DFT results

Task: estimate the HSE06 result for CsPdPS4 (I4/mcm).
Answer: theoretical bandgap 2.70 eV

Q: What does revTPSS give for ordered In₀.₂Ga₀.₄Al₀.₄P (I4̄m2, tetragonal)?
A: The theoretical bandgap is 1.34 eV.

Task: estimate the HSE06+D3 result for Be2SbI (I-42d).
Answer: theoretical bandgap 2.25 eV

Task: estimate the HSE06 result for Ag2 Br6 Li1 Rh1 (R3, rhombohedral).
Answer: theoretical bandgap 2.28 eV

Task: estimate the HSE06 result for Al1 Au1 Hf1 (F4̄3m, cubic).
Answer: theoretical bandgap 0.94 eV

Task: estimate the DD-PBE0 result for hafnium silicate (I4̄m2, tetragonal).
Answer: theoretical bandgap 6.56 eV
Experiment gives HfSiO4 (amorphous) a band gap of 6.0 eV.

Q: What does HSE06 give for Li3 O4 U1 (I4/mmm, tetragonal)?
A: The theoretical bandgap is 3.66 eV.

Q: What does OFR2 give for C1 Hf1 N3 Ti3 (P4/mmm, tetragonal) (+1.5% uniaxial strain along [110])?
A: The theoretical bandgap is 0.00 eV.